Calculated properties

According to DFT-PBEsol, the (001) facet of tetragonal Rh<sub>2</sub>MoO<sub>6</sub> in P4<sub>2</sub>/mnm, no. 136 (film 18.0 angstroms in thickness) has a density of states within about 0.2 eV of the Fermi level of 0.561 states/eV per atom.